DFT results

fluorite-type copper dialuminide, spin-orbit: if heavy | isotropic Eliashberg theory in r2SCAN | Tc from the isotropic Eliashberg equations using r2SCAN with any SOC correction applied: 0.0 K